Calculated properties

Formula  Symmetry  Method  Remark  Result
SrGe3Te4  Pm  hybrid DFT (HSE06)  -  volume of the conventional unit cell 240.6 Å³; number of formula units Z 1
Ta2V2WFe  P4mm  DFT (r2SCAN)  doubtful  unit-cell volume (Z = 1) 89.92 Å³; volume per atom 14.99 Å³
Ga(NO2)(NO3)4  C2, #5  r2SCAN+rVV10  -  unit cell volume (Z = 2) 485.6 Å³
CdGa2Se4 (cadmium gallium selenide)  P-42m, #111  DFT (r2SCAN)  -  cell volume (Z = 1) 182.4 Å³
RbFe2F6 (rubidium iron fluoride)  Pnma, #62  DFT (r2SCAN)  -  cell volume V (36 atoms) 523.1 Å³
AlPS4  P-42c  DFT-LDA  -  volume of the unit cell 267.7 Å³; number of formula units Z 2
Pb7C (lead carbide)  Amm2, #38  DFT (PBEsol)  -  volume of the conventional unit cell (16 atoms) 507.3 Å³
Ni4O3(OH)2  P-3m1, #164  r2SCAN+U+rVV10  -  volume of the unit cell 91.41 Å³; number of formula units Z 1